First-principles data

formula; symmetry; theory; peak figure of merit with electrons at 300 K for the calculated lattice
chalcopyrite BeSnAs2; I-42d; derived from AMSET without the carriers' screening of phonons (r2SCAN's bands fitted to HSE06's, with spin-orbit coupling), and from the phonons' Boltzmann equation (r2SCAN); 0.0238